First-principles data

r2SCAN+D4 predicts that TaSe (0001) [R3̄m, rhombohedral] has a γ_surf of 0.15 J/m2.